First-principles data

AcSnRuO6 [P-31c] | r2SCAN | asymptotic Curie temperature: -110 K
Cs2RbTiCl6 [C2/m] | r2SCAN+U+rVV10 | asymptotic Curie temperature: -0.15 K